tetragonal CdMgSi2P4 in I-4; DFT (PBEsol); vL (polycrystal): 6.374 km/s; speed of sound (shear waves, polycrystal): 3.393 km/s; ΘD (elastic): 410.2 K
orthorhombic Pd4Pt3Fe4Mn in Pmmm; DFT (PBEsol) (remark: not the ground state; doubtful: it relaxed to a cell whose proportions differ from the given one's by over 8%); vL (polycrystal): 4.840 km/s; speed of sound (shear waves, polycrystal): 2.494 km/s; ΘD (elastic): 347.4 K
Ag2ScGaSSe3 in P1; DFT (PBEsol); vL (polycrystal): 3.744 km/s; speed of sound (shear waves, polycrystal): 1.497 km/s; ΘD (elastic): 173.9 K
LaAg3Zn in Cm; DFT (PBEsol); vL (polycrystal): 3.380 km/s; speed of sound (shear waves, polycrystal): 1.299 km/s; ΘD (elastic): 160.5 K